Computed values

NaAgGa2O4 (I-4, no. 82) by r²SCANh => net magnetic moment per f.u. 0.00 μ_B